According to r²SCAN+rVV10, LaYSe<sub>2</sub> (space group R3m) has a number of electrons in occupied 5d states per La atom of 2.3, a number of electrons in occupied 4f states per La atom of 0.2, an occupied La 4f band center relative to the Fermi level of -2.75 eV, a number of electrons in occupied 4d states per Y atom of 2.1, a number of electrons in occupied 4p states per Se atom of 4.5 and an occupied Se 4p band center relative to the Fermi level of -4.70 eV.
According to r²SCAN+rVV10, CaLa2YSe4 (space group P2/m) has a number of electrons in occupied 5d states per La atom of 2.2, a number of electrons in occupied 4f states per La atom of 0.2, an occupied La 4f band center relative to the Fermi level of -2.51 eV, a number of electrons in occupied 4d states per Y atom of 2.1, a number of electrons in occupied 4p states per Se atom of 4.7 and an occupied Se 4p band center relative to the Fermi level of -4.60 eV.
At the DFT (r2SCAN) level, Hf<sub>4</sub>InSnB<sub>2</sub> (space group P-6m2) shows a number of electrons in occupied 5s states per Sn atom of 1.4, an occupied Sn 5s band center relative to the Fermi level of -7.24 eV, a number of electrons in occupied 5p states per Sn atom of 2.8, an occupied Sn 5p band center relative to the Fermi level of -2.58 eV, a number of electrons in occupied 2p states per B atom of 2.7 and an occupied B 2p band center relative to the Fermi level of -1.86 eV.
At the DFT (r2SCAN) level, Hf<sub>2</sub>Pd<sub>2</sub>Cu<sub>2</sub>InAl (space group P-4m2) shows a number of electrons in occupied 5s states per In atom of 1.1, an occupied In 5s band center relative to the Fermi level of -6.62 eV, a number of electrons in occupied 5p states per In atom of 2.6, an occupied In 5p band center relative to the Fermi level of -3.18 eV, a number of electrons in occupied 3p states per Al atom of 2.6 and an occupied Al 3p band center relative to the Fermi level of -3.19 eV.